Simulation summary

Sc2Ir4GaAl (No. 123) was studied in DFT (r2SCAN), where its Al quadrupolar coupling magnitude equals 0.164 MHz and its highest nuclear quadrupole resonance frequency of aluminum equals 0.049 MHz.
Within DFT (r2SCAN), La2PdPt (No. 166) is found to have a Pd quadrupolar coupling magnitude of 10.6 MHz and a highest nuclear quadrupole resonance frequency of palladium of 3.18 MHz.
Within r²SCAN+rVV10, BaN (No. 12) is found to have a N quadrupolar coupling magnitude of 0.915 MHz and a highest nuclear quadrupole resonance frequency of nitrogen of 0.835 MHz.
Within DFT (r2SCAN), NaZnPO4 (No. 82) is found to have an O quadrupolar coupling magnitude of 5.72 MHz and a highest nuclear quadrupole resonance frequency of oxygen of 1.68 MHz.
Within DFT (r2SCAN), Ca2PdAlO6 (No. 14) is found to have an Al quadrupolar coupling magnitude of 1.01 MHz and a highest nuclear quadrupole resonance frequency of aluminum of 0.294 MHz.
Within DFT (r2SCAN), Ti2CrRu (No. 123) is found to have a Cr quadrupolar coupling magnitude of 2.97 MHz, a highest nuclear quadrupole resonance frequency of chromium of 1.48 MHz, an electric field gradient Vzz at Ru of 1.15 ×10²¹ V/m², an EFG asymmetry (Ru) of 0.00, a Ru quadrupolar coupling magnitude of 12.8 MHz and a highest nuclear quadrupole resonance frequency of ruthenium of 3.83 MHz.
Within r²SCAN+rVV10, C12H14Br2CuN2 (No. 14) is found to have a Cu quadrupolar coupling magnitude of 34.4 MHz, a highest nuclear quadrupole resonance frequency of copper of 17.2 MHz, an electric field gradient Vzz at Br of 26.5 ×10²¹ V/m², an EFG asymmetry (Br) of 0.32, a Br quadrupolar coupling magnitude of 198 MHz and a highest nuclear quadrupole resonance frequency of bromine of 101 MHz.
Within r²SCAN+U, Na3NiGa2O6 (No. 12) is found to have a Ga quadrupolar coupling magnitude of 17.0 MHz and a highest nuclear quadrupole resonance frequency of gallium of 8.99 MHz.
CrMn2FeN (No. 123) was studied in DFT (r2SCAN), where its N quadrupolar coupling magnitude equals 0.993 MHz and its highest nuclear quadrupole resonance frequency of nitrogen equals 0.745 MHz.
Within r²SCAN+rVV10, CaIn4Bi2 (No. 14) is found to have a Bi quadrupolar coupling magnitude of 520 MHz and a highest nuclear quadrupole resonance frequency of bismuth of 84.9 MHz.
Within DFT (r2SCAN), Ba2Pd6ZnBi (No. 12) is found to have a Zn quadrupolar coupling magnitude of 31.9 MHz, a highest nuclear quadrupole resonance frequency of zinc of 9.55 MHz, an electric field gradient Vzz at Bi of -21.3 ×10²¹ V/m², an EFG asymmetry (Bi) of 0.01, a Bi quadrupolar coupling magnitude of 218 MHz and a highest nuclear quadrupole resonance frequency of bismuth of 36.3 MHz.
Ba2CaAg2CuF14 (No. 15) was studied in r²SCAN+U, where its Cu quadrupolar coupling magnitude equals 112 MHz and its highest nuclear quadrupole resonance frequency of copper equals 57.5 MHz.
Within r²SCAN+rVV10, La6Sb3AsS2 (C2/m) is found to have a S quadrupolar coupling magnitude of 1.78 MHz and a highest nuclear quadrupole resonance frequency of sulfur of 0.910 MHz.
ordered IrIn0.5Al0.5 (No. 123) was studied in DFT (r2SCAN), where its Al quadrupolar coupling magnitude equals 1.15 MHz and its highest nuclear quadrupole resonance frequency of aluminum equals 0.345 MHz.
ordered Rb0.5Na0.5I (No. 166) was studied in r²SCAN+rVV10, where its Na quadrupolar coupling magnitude equals 0.385 MHz, its highest nuclear quadrupole resonance frequency of sodium equals 0.192 MHz, its electric field gradient Vzz at I equals -0.41 ×10²¹ V/m², its EFG asymmetry (I) equals 0.00, its I quadrupolar coupling magnitude equals 6.81 MHz and its highest nuclear quadrupole resonance frequency of iodine equals 2.04 MHz.
Within DFT (r2SCAN), BaPdSn4 (No. 63) is found to have a Pd quadrupolar coupling magnitude of 18.5 MHz and a highest nuclear quadrupole resonance frequency of palladium of 5.18 MHz.
Within DFT (r2SCAN), Ba3PdZn (No. 11) is found to have a Zn quadrupolar coupling magnitude of 10.7 MHz and a highest nuclear quadrupole resonance frequency of zinc of 3.07 MHz.
Hf2MnFe (P4/mmm) was studied in DFT (r2SCAN), where its Mn quadrupolar coupling magnitude equals 2.56 MHz, its highest nuclear quadrupole resonance frequency of manganese equals 0.769 MHz, its electric field gradient Vzz at Fe equals -1.12 ×10²¹ V/m² and its EFG asymmetry (Fe) equals 0.00.
BiNiCrO5 (P-1) was studied in r²SCAN+U, where its Ni quadrupolar coupling magnitude equals 5.81 MHz, its highest nuclear quadrupole resonance frequency of nickel equals 2.94 MHz, its electric field gradient Vzz at Cr equals -7.21 ×10²¹ V/m², its EFG asymmetry (Cr) equals 0.36, its Cr quadrupolar coupling magnitude equals 26.2 MHz and its highest nuclear quadrupole resonance frequency of chromium equals 13.4 MHz.
Within DFT (r2SCAN), CaMgAg2Al2 (P-3m1) is found to have an Al quadrupolar coupling magnitude of 8.15 MHz and a highest nuclear quadrupole resonance frequency of aluminum of 2.45 MHz.
Na2LiGaBr4 (No. 74) was studied in r²SCAN+rVV10, where its Ga quadrupolar coupling magnitude equals 1.43 MHz and its highest nuclear quadrupole resonance frequency of gallium equals 0.722 MHz.
Within r²SCAN+rVV10, Na3La2ScSe6 (No. 12) is found to have a Sc quadrupolar coupling magnitude of 2.26 MHz and a highest nuclear quadrupole resonance frequency of scandium of 0.478 MHz.
LaZn2Ga (No. 194) was studied in DFT (r2SCAN), where its Zn quadrupolar coupling magnitude equals 4.58 MHz, its highest nuclear quadrupole resonance frequency of zinc equals 1.37 MHz, its electric field gradient Vzz at Ga equals -2.20 ×10²¹ V/m², its EFG asymmetry (Ga) equals 0.00, its Ga quadrupolar coupling magnitude equals 9.11 MHz and its highest nuclear quadrupole resonance frequency of gallium equals 4.56 MHz.
Ba2Zn2Ga2Cr7Sn2O22 (No. 164) was studied in r²SCAN+U, where its Zn quadrupolar coupling magnitude equals 4.36 MHz, its highest nuclear quadrupole resonance frequency of zinc equals 1.31 MHz, its electric field gradient Vzz at Ga equals 7.80 ×10²¹ V/m², its EFG asymmetry (Ga) equals 0.00, its Ga quadrupolar coupling magnitude equals 32.3 MHz and its highest nuclear quadrupole resonance frequency of gallium equals 16.1 MHz.